Calculated properties

Calculations on kesterite-type Cu2ZnSiTe4 (temperature: 300) with r2SCAN+rVV10 yield a lattice thermal conductivity along the most conductive direction at 300 K (BTE, r2SCAN) of 8.81 W/m-K, an isotopically pure average lattice thermal conductivity at 300 K (r2SCAN, BTE) of 8.89 W/m-K, a 4-phonon to total scattering rate ratio for heat-carrying modes (phonon BTE, r2SCAN, 300 K) of 14.5 %, a phonon MFP at 50% of cumulative κL at 300 K from the Boltzmann transport equation with r2SCAN of 143.5 nm, a κL along a at 300 K (BTE, r2SCAN) of 8.81 W/m-K and a lattice contribution to the thermal conductivity along b at 300 K (Boltzmann transport, r2SCAN meta-GGA) of 8.81 W/m-K.
Calculations on Al10 Ca1 Ir2 (Cmcm) with DFT (r2SCAN) yield a shortest Ir–Al distance of 2.57 Å, a smallest aluminum–aluminum separation d_min of 2.66 Å and a shortest Ca–Al distance of 3.14 Å.
Calculations on Co3 Fe1 (Pm-3m) with DFT (r2SCAN) yield a real dielectric function ε1(633 nm) of -10 and an ε″(633 nm) of 23.
Calculations on Hf5 O1 Sn3 (P6_3/mcm) with DFT (r2SCAN) yield an E_form of -0.93 eV per atom.
With r2SCAN+rVV10, we obtain for P2_1/c Co2Al9 (001) deposited on Fm-3m NbN (100) a W_sep of 2.02 J/m², a shortest interatomic distance across the interface of 1.92 Å and a ΔΦ (Co2Al9 relative to NbN) of 1.32 eV.
Calculations on Mg1 Se5 Sr4 (I4/mmm) (in the unit cell of Sr4MgS5) with DFT (PBEsol) yield an effective mass of electrons of 0.34 m_e.
With r2SCAN+U, we obtain for Fe1 Ga1 Mg1 O4 (Imma) (evaluated at temperature T = 600 K) a third-order anharmonic force in classically sampled thermal configurations as a percent of the harmonic force of 21, a four-phonon share of heat-carrying phonon scattering in per cent of 8 and a coherences' conductivity κC as a percentage of total lattice thermal conductivity of 8.
With r2SCAN+rVV10, we obtain for Bi1 Br8 Cs1 Zn2 (R-3) a shortest Zn–Br distance of 2.32 Å, a shortest Bi–Br distance of 2.87 Å and a shortest Cs–Br distance of 3.87 Å.
With MGGAC, we obtain for Au3CuAg2 (C2/m) (+1.5% uniaxial strain along [010]) a density of states N(E) averaged over approximately EF ± 0.2 eV of 0.261 states/eV per atom.
Calculations on Ga12 Sc3 Ti1 (P4/mmm) with DFT (r2SCAN) yield a small-sphere absorption in water over the 400–700 nm range of 10 μm²/μm³ and a small-sphere absorption in water over the 700–1350 nm range of 4.4 μm²/μm³.
Calculations on Li2 Se4 Tl2 U1 (C2/m) with r2SCAN+rVV10 yield a Tl 6s electron count per atom (filled states) of 1.9, a thallium 6s band centre (filled states only, valence band top at zero) of -4.88 eV, a Tl 6p electron count per atom (filled states) of 1.0, a U 6d electron count per atom (filled states) of 2.4, a U 5f electron count per atom (filled states) of 2.9 and a uranium 5f band centre (filled states only, valence band top at zero) of -0.85 eV.
With DFT (r2SCAN), we obtain for Ir1 Mo2 Pd1 (Pmm2) a mean Mo Bader volume of 13.3 Å^3, a mean Ir Bader volume of 17.4 Å^3 and a mean Pd Bader volume of 15.3 Å^3.
With DFT (r2SCAN), we obtain for Cu6AuZn5 (Immm) an E_form of -0.11 eV per atom.
Calculations on BaY2S4 (Cmcm) with r2SCAN+rVV10 yield a formation energy relative to the convex hull of 29 meV atom⁻¹, a cohesive energy (E_coh) of 5.80 eV per atom and a volumetric mass density of 4.10 g/cm³. As measured, BaY2S4 (CaFe2O4 type, Pnma) has a density of 4.1 g/cm³ (pycnometry).
Calculations on Na2AlF5 (Cmcm) with DFT (r2SCAN) yield a c-axis hole effective mass of 7.1 m_e and a hole effective mass along [010] of 9.8 m_e.
With DFT (PBEsol), we obtain for Cl2 Li5 P1 S4 (Amm2) a unit-cell edge length a of 7.132 Å, a b-axis lattice constant of 10.27 Å, a cell parameter along the c axis of 5.917 Å, a volumetric mass density of 2.030 g/cm³, a mean nearest-neighbour distance of 2.218 Å and a shortest P–X distance (X in the first shell) of 2.054 Å.
With DFT (r2SCAN), we obtain for spinel MnV2O4 (remark: the magnetic order is undecided) a saturation magnetisation μ_0M_s of 0.46 T. When it is measured, the saturation moment per atom is 0.293 μB (spinel, 4 K).
Calculations on Ge1 Se4 Th5 (Immm) with r2SCAN+rVV10 yield an unscreened Drude plasma frequency ħω_p of 4.61 eV, a minimum unscreened plasma energy over polarizations of 4.27 eV, a first (lowest) plasmon energy of 13.49 eV, a −ε′/ε″ (633 nm) of 0.76, a percentage of solar radiation absorbed by an opaque slab of 39 % and a luminous transmittance of a 10 nm thick film of 57 %.
With r2SCAN+rVV10, we obtain for Li1 Pa1 S5 Sr2 (Cmc2_1) an effective mass of electrons of 9.90 m_e.
With r2SCAN+rVV10, we obtain for Cr1 P1 S3 Te1 (C2/m) an E_form of -0.48 eV per atom.
Calculations on Fe2 Ni1 Pt5 (I4/mmm) (-3.6% biaxial strain parallel to (001), zero out-of-plane strain) with MACE-MPA-0 (machine-learned potential) (remark: without LO-TO splitting) yield a maximum zone-center phonon frequency (no LO-TO splitting) of 268 1/cm.
With r2SCAN+rVV10, we obtain for Bi2 Ge1 Po4 (R-3m) a germanium electric field gradient (Vzz) of 0.35 ×10²¹ V/m², a (Vxx − Vyy)/Vzz at the Ge site of 0.00, a size of the Ge NMR quadrupolar coupling CQ of 1.64 MHz, a highest NQR transition frequency for Ge of 0.274 MHz, a bismuth electric field gradient (Vzz) of 3.64 ×10²¹ V/m² and a (Vxx − Vyy)/Vzz at the Bi site of 0.00.
With DFT (r2SCAN), we obtain for C1 Fe6 Ga2 (P4/mmm) a largest local moment of 2.75 μB, a saturation magnetisation μ_0M_s of 0.61 T, a magnitude of the spin polarisation P at the Fermi energy of 9 % and a FM stabilisation energy against the most favourable competing order of -27 meV per magnetic atom.
Calculations on Bi1 Cr2 Na1 O8 (I-4m2) with DFT (r2SCAN) yield a Pugh's ratio B/G of 2.93, a speed of sound (longitudinal) of 4.93 km/s, a transverse acoustic velocity of 2.39 km/s, a Debye sound velocity vD of 2.68 km/s, a Debye temperature θD of 333 K and a κL,min of 0.94 W/m-K.